Simulation summary

PdCu3Ga8 (Pm-3m) by DFT (r2SCAN) -> unit cell volume 194.4 Å³, number of formula units Z 1, volume per atom 16.20 Å³
CaHg(O2)2 (P21/c) by hybrid DFT (HSE06) -> unit cell volume (Z = 2) 162.0 Å³
Li2MgSnTe4 (#82) by DFT-PBEsol -> unit cell volume 516.5 Å³, number of formula units Z 2
MgB2F8 (#12) by PET-MAD-S 1.6+D3(BJ) (machine-learned potential) -> unit cell volume 246.4 Å³, number of formula units Z 2
Ti2V2Si3Pd (Pmmm) by DFT-PBEsol -> unit cell volume (Z = 1) 108.2 Å³, volume per atom 13.52 Å³
PbGe12Si3 (#156) by GFN1-xTB (tight binding) -> unit cell volume 396.1 Å³, number of atoms in the cell 16
Sr4H7F (#215) by PBE+D3(BJ) -> unit cell volume 196.9 Å³, number of formula units Z 1
Ti2GaB (#194) by DFT-PBE -> unit cell volume 119.3 Å³, number of formula units Z 2, volume per atom 14.91 Å³
HfSiC2 (#156) by PW91 -> unit cell volume 106.6 Å³, number of formula units Z 2
Fe2TlS2 (I4/mmm) by DFT-PBEsol -> unit cell volume 167.4 Å³, number of formula units Z 2
Ga3Al2P2Sb3 (R3m) by DFT-PBEsol -> unit cell volume (hexagonal axes) 752.3 Å³, number of formula units Z 3
AsSeI (#14) by DFT (LDA) -> unit cell volume 322.3 Å³, number of atoms in the cell 12
Ba6ZrS8 (#225) by r2SCAN+rVV10 -> unit cell volume 1966 Å³, number of formula units Z 4
Y2In (P63/mmc) by DFT (r2SCAN) -> unit cell volume 170.5 Å³, number of atoms in the cell 6
B4AsP3 (#8) by PET-OMAD-S (machine-learned potential) -> unit cell volume (Z = 2) 193.1 Å³
LaYNiS5 (#11) by r2SCAN+rVV10 -> unit cell volume (Z = 4) 652.2 Å³
MgCdTa2Cu8 (#115) by DFT-PBEsol -> unit cell volume 161.4 Å³, number of atoms in the cell 12
ScAgHfS4 (#74) by DFT-PBEsol -> unit cell volume 592.9 Å³, number of formula units Z 4
In6N5As (#157) by PET-OMAD-S (machine-learned potential) -> unit cell volume 206.0 Å³, number of formula units Z 1, volume per atom 17.17 Å³
CsVCl3 (#194) by DFT (r2SCAN) -> unit cell volume 276.9 Å³, number of formula units Z 2
CoSnF7 (#4) by r2SCAN+U+rVV10 -> unit cell volume 212.4 Å³, number of formula units Z 2
NaVSi2O6 (#15) by DFT (r2SCAN) -> unit cell volume 426.8 Å³, number of atoms in the cell 40
Mn2Pd3Ni3 (P-4m2) by DFT (LDA) -> unit cell volume 97.12 Å³, number of formula units Z 1
RuO(PO4) (C2/c) by DFT (r2SCAN) -> unit cell volume 338.0 Å³, number of atoms in the cell 28
scheelite LaNbO4 by DFT-PBE -> unit cell volume (24 atoms) 345.6 Å³
La6TcI10 (#2) by r2SCAN+rVV10 -> unit cell volume (17 atoms) 707.9 Å³
TmAu2 (#139) by SCAN -> unit cell volume (6 atoms) 117.2 Å³
Sr3Ag2Zn2Sb4 (#164) by DFT-PBEsol -> unit cell volume (Z = 1) 299.3 Å³
SrZrRhAl (#216) by hybrid DFT (HSE06) -> unit cell volume (Z = 4) 312.3 Å³
Cs3BiSbI9 (P3m1) by DFT-PBEsol -> unit cell volume (Z = 1) 641.1 Å³
Ge4Sn2SeTe5 (#156) by MACE-MPA-0 (machine-learned potential) -> unit cell volume (Z = 1) 352.0 Å³
Hg2Zn3S2Se3 (#160) by DFT (r2SCAN) -> unit cell volume (hexagonal axes) 718.4 Å³, number of formula units Z 3, volume per atom 23.95 Å³